Calculations on V3LaO6 (space group No. 12) with r2SCAN+U yield a total spin moment per formula unit of 2.0 μB. With LDA, we obtain for CuNi2Co (space group No. 65) (remark: another spin order may be lower) a total spin moment per formula unit of 2.42 μB. Calculations on hafnium monophosphide (HfP) (space group No. 225) with r²SCAN yield a total spin moment per formula unit of 0.00 μB. Calculations on Zr2ThN (space group No. 65) with r²SCAN yield a total spin moment per formula unit of 0.00 μB. Calculations on GaCo4Fe3 (space group No. 123) with PBEsol yield a total spin moment per formula unit of 14.04 μB. Calculations on AuRa2I3 (space group No. 11) with r2SCAN+rVV10 yield a total spin moment per formula unit of 0.00 μB. Calculations on ThCr2Si2-type Co2BaAs2 with PBEsol (remark: other calculations of this phase find no net moment) yield a total spin moment per formula unit of 0.65 μB. With r²SCAN, we obtain for TiHfLa3LiO9 (space group No. 7) a total spin moment per formula unit of 0.00 μB. Calculations on Re2O4Cl5 (space group No. 1) with PBEsol yield a total spin moment per formula unit of 1.00 μB. With rVV10, we obtain for CuUGe (space group No. 187) a total spin moment per formula unit of 2.87 μB. Calculations on AlAuMn2 (space group No. 47) with WC (remark: another spin order may be lower) yield a total spin moment per formula unit of 5.88 μB. With r2SCAN+rVV10, we obtain for InSb2Te (space group No. 123) a total spin moment per formula unit of 0.00 μB.